CaMnTe₂O₈ (space group C2/m) was studied in PBEsol (remark: another spin order may be lower), where its total magnetic moment per formula unit equals 3.0 μB.

CoSnF₆ (space group Fm3̄m) was studied in r2SCAN (remark: another spin order may be lower), where its magnetic moment equals 3.00 μB per formula unit.

Within PBEsol, SrEuSi4 (space group I-4m2) (remark: other calculations of this phase find no net moment) is found to have a total magnetic moment of 6.85 μB per formula unit.

Within HISS, uranium diarsenide (UAs₂) (space group P4/nmm) (remark: other calculations of this phase find no net moment) is found to have a magnetic moment of 2.03 μB per formula unit.